Simulation summary

formula, space group, method, result
AlY₃B, Pm-3m, r²SCAN, unit-cell volume (5 atoms) 126.2 Å³
CaYO₄B, R32, r²SCAN, unit-cell volume (hexagonal axes) 761.7 Å³; number of atoms in the cell 63
Sc₃Y₂N₅, R-3m, PBE, unit-cell volume (hexagonal axes) 384.0 Å³; number of atoms in the cell 30
Ag2CdSnSe4, I-42m, PBEsol, unit-cell volume 435.9 Å³; number of formula units Z 2